Computed values

GeBiTe3 [R-3]
functional: rVV10
conventional cell volume (hexagonal axes): 1043 Å³
number of formula units Z: 6

LiTl4Ni4O12 [P1]
functional: r2SCAN+U
conventional cell volume (21 atoms): 226.6 Å³